Al8Hf3Sc (space group P3m1) by r2SCAN -> energy above the convex hull 9 meV atom⁻¹, cohesive energy per atom 4.83 eV/atom, Fermi-level density of states 0.41 per eV per atom, γ_band 11.5 mJ/(mol K²), density ρ 6.38 g/cm^3, energy of formation including the spin-orbit interaction -0.508 eV/atom
Zn2Zr5 (space group C2/c) by r2SCAN -> energy above the convex hull 55 meV atom⁻¹, cohesive energy per atom 4.61 eV/atom, Fermi-level density of states 0.66 per eV per atom, γ_band 10.85 mJ/(mol K²), density ρ 6.79 g/cm^3
Ga2Ti3 (space group P4/mbm) by r2SCAN -> energy above the convex hull 40 meV atom⁻¹, cohesive energy per atom 4.42 eV/atom, Fermi-level density of states 0.62 per eV per atom, γ_band 7.25 mJ/(mol K²), density ρ 5.71 g/cm^3
CaLa3 (space group P4/mmm) by r2SCAN -> energy above the convex hull 21 meV atom⁻¹, cohesive energy per atom 3.45 eV/atom, Fermi-level density of states 1.19 per eV per atom, γ_band 11.20 mJ/(mol K²), density ρ 4.81 g/cm^3
RhPt2Au (space group P4/mmm) by r2SCAN -> energy above the convex hull 35 meV atom⁻¹, cohesive energy per atom 5.04 eV/atom, Fermi-level density of states 0.78 per eV per atom, γ_band 7.32 mJ/(mol K²), density ρ 18.41 g/cm^3, energy of formation including the spin-orbit interaction 0.012 eV/atom
InScPo2 (space group R-3m) by r2SCAN+rVV10 -> energy above the convex hull 31 meV atom⁻¹, cohesive energy per atom 3.68 eV/atom, Fermi-level density of states 0.13 per eV per atom, γ_band 1.24 mJ/(mol K²), density ρ 7.41 g/cm^3, energy of formation including the spin-orbit interaction -0.640 eV/atom
AgSe2 (space group Pnnm) by r2SCAN -> energy above the convex hull 0.0 meV atom⁻¹, cohesive energy per atom 2.73 eV/atom, Fermi-level density of states 0.44 per eV per atom, γ_band 3.15 mJ/(mol K²), density ρ 6.26 g/cm^3
AlGa3Zn4Ca2 (space group P-4m2) by r2SCAN -> energy above the convex hull 15 meV atom⁻¹, cohesive energy per atom 2.60 eV/atom, Fermi-level density of states 0.33 per eV per atom, γ_band 7.9 mJ/(mol K²), density ρ 5.11 g/cm^3
CrRh12Ir3 (space group P4/mmm) by r2SCAN -> energy above the convex hull 21 meV atom⁻¹, cohesive energy per atom 5.67 eV/atom, Fermi-level density of states 1.05 per eV per atom, γ_band 39.7 mJ/(mol K²), density ρ 14.05 g/cm^3, energy of formation including the spin-orbit interaction -0.049 eV/atom
TiCr2Te6 (space group C2/m) by r2SCAN+rVV10 -> energy above the convex hull 22 meV atom⁻¹, cohesive energy per atom 3.56 eV/atom, Fermi-level density of states 0.34 per eV per atom, γ_band 7.20 mJ/(mol K²), density ρ 6.24 g/cm^3, energy of formation including the spin-orbit interaction -0.513 eV/atom
Am3Na5O8 (space group R-3m) by r2SCAN -> energy above the convex hull 16 meV atom⁻¹, cohesive energy per atom 4.61 eV/atom, Fermi-level density of states 0.54 per eV per atom, γ_band 20.2 mJ/(mol K²), density ρ 7.16 g/cm^3, energy of formation including the spin-orbit interaction -2.491 eV/atom
Zn3NiLa2Ge4 (space group P-4m2) by r2SCAN -> energy above the convex hull 63 meV atom⁻¹, cohesive energy per atom 3.80 eV/atom, Fermi-level density of states 0.33 per eV per atom, γ_band 7.7 mJ/(mol K²), density ρ 7.19 g/cm^3
IrNi6Mn (space group P4/mmm) by r2SCAN -> energy above the convex hull 31 meV atom⁻¹, cohesive energy per atom 4.87 eV/atom, Fermi-level density of states 0.97 per eV per atom, γ_band 18.24 mJ/(mol K²), density ρ 10.81 g/cm^3, energy of formation including the spin-orbit interaction -0.091 eV/atom
Pt3PdZr2Si4 (space group P-4m2) by r2SCAN -> energy above the convex hull 65 meV atom⁻¹, cohesive energy per atom 6.04 eV/atom, Fermi-level density of states 0.34 per eV per atom, γ_band 8.1 mJ/(mol K²), density ρ 10.12 g/cm^3, energy of formation including the spin-orbit interaction -0.920 eV/atom
GaCa2Ba (space group Cmcm) by r2SCAN -> energy above the convex hull 12 meV atom⁻¹, cohesive energy per atom 2.55 eV/atom, Fermi-level density of states 0.16 per eV per atom, γ_band 1.52 mJ/(mol K²), density ρ 3.16 g/cm^3
FeZrSc3 (space group Pnma) by r2SCAN -> energy above the convex hull 169 meV atom⁻¹, cohesive energy per atom 4.39 eV/atom, Fermi-level density of states 0.75 per eV per atom, γ_band 8.80 mJ/(mol K²), density ρ 4.46 g/cm^3
GaAg4Sr (space group Cmmm) by r2SCAN -> energy above the convex hull 17 meV atom⁻¹, cohesive energy per atom 2.91 eV/atom, Fermi-level density of states 0.34 per eV per atom, γ_band 4.86 mJ/(mol K²), density ρ 7.75 g/cm^3
Fe5CaSr4O15 (space group P4/m) by r2SCAN+U -> energy above the convex hull 10 meV atom⁻¹, Fermi-level density of states 0.10 per eV per atom, γ_band 5.8 mJ/(mol K²), density ρ 5.35 g/cm^3
CuSrOSe (space group P6_3mc) by r2SCAN -> energy above the convex hull 104 meV atom⁻¹, cohesive energy per atom 4.32 eV/atom, Fermi-level density of states 0.66 per eV per atom, γ_band 6.20 mJ/(mol K²), density ρ 5.17 g/cm^3
GaZn2Au2Sc (space group P-3m1) by r2SCAN -> energy above the convex hull 66 meV atom⁻¹, cohesive energy per atom 3.21 eV/atom, Fermi-level density of states 0.34 per eV per atom, γ_band 4.74 mJ/(mol K²), density ρ 10.47 g/cm^3, energy of formation including the spin-orbit interaction -0.452 eV/atom
Ba3Sr2Ca2 (space group C2/m) by r2SCAN -> energy above the convex hull 16 meV atom⁻¹, cohesive energy per atom 1.98 eV/atom, Fermi-level density of states 0.33 per eV per atom, γ_band 5.53 mJ/(mol K²), density ρ 2.77 g/cm^3
GaZn2La (space group P6_3/mmc) by r2SCAN -> energy above the convex hull 89 meV atom⁻¹, cohesive energy per atom 2.88 eV/atom, Fermi-level density of states 0.21 per eV per atom, γ_band 2.00 mJ/(mol K²), density ρ 6.76 g/cm^3
Mn5NaSe8 (space group Cm) by r2SCAN -> energy above the convex hull 32 meV atom⁻¹, cohesive energy per atom 3.49 eV/atom, Fermi-level density of states 0.38 per eV per atom, γ_band 12.5 mJ/(mol K²), density ρ 5.03 g/cm^3
PuNiBaS3 (space group Cmcm) by r2SCAN -> energy above the convex hull 0.0 meV atom⁻¹, cohesive energy per atom 4.96 eV/atom, Fermi-level density of states 0.45 per eV per atom, γ_band 6.36 mJ/(mol K²), density ρ 6.49 g/cm^3, energy of formation including the spin-orbit interaction -1.823 eV/atom
Nb3Gd2Ge4 (space group Pnma) by r2SCAN -> energy above the convex hull 0.0 meV atom⁻¹, cohesive energy per atom 5.54 eV/atom, Fermi-level density of states 0.34 per eV per atom, γ_band 7.20 mJ/(mol K²), density ρ 8.53 g/cm^3
HfPu3O7 (space group Cmcm) by r2SCAN -> energy above the convex hull 10 meV atom⁻¹, cohesive energy per atom 6.88 eV/atom, Fermi-level density of states 0.57 per eV per atom, γ_band 14.7 mJ/(mol K²), density ρ 10.9 g/cm^3, energy of formation including the spin-orbit interaction -3.608 eV/atom
Zn4RhNi3 (space group Pmmm) by r2SCAN -> energy above the convex hull 3 meV atom⁻¹, cohesive energy per atom 3.47 eV/atom, Fermi-level density of states 0.26 per eV per atom, γ_band 4.80 mJ/(mol K²), density ρ 9.31 g/cm^3
Cr2MnSnN (space group P4/mmm) by r2SCAN -> energy above the convex hull 84 meV atom⁻¹, cohesive energy per atom 3.93 eV/atom, Fermi-level density of states 0.41 per eV per atom, γ_band 4.80 mJ/(mol K²), density ρ 6.97 g/cm^3, energy of formation including the spin-orbit interaction -0.281 eV/atom
Y2ZnIn (space group P4/mmm) by r2SCAN -> energy above the convex hull 25 meV atom⁻¹, cohesive energy per atom 3.54 eV/atom, Fermi-level density of states 0.68 per eV per atom, γ_band 6.40 mJ/(mol K²), density ρ 6.07 g/cm^3
Tl2Ca2N (space group P-3m1) by r2SCAN -> energy above the convex hull 0.0 meV atom⁻¹, cohesive energy per atom 3.30 eV/atom, Fermi-level density of states 0.30 per eV per atom, γ_band 3.50 mJ/(mol K²), density ρ 7.07 g/cm^3, energy of formation including the spin-orbit interaction -0.704 eV/atom
CoLaCa (space group C2/m) by r2SCAN+rVV10 -> energy above the convex hull 121 meV atom⁻¹, cohesive energy per atom 3.73 eV/atom, Fermi-level density of states 0.77 per eV per atom, γ_band 5.46 mJ/(mol K²), density ρ 4.47 g/cm^3
Ba6RhIn2 (space group P21/c) by r2SCAN -> energy above the convex hull 18 meV atom⁻¹, cohesive energy per atom 2.85 eV/atom, Fermi-level density of states 0.46 per eV per atom, γ_band 9.63 mJ/(mol K²), density ρ 4.58 g/cm^3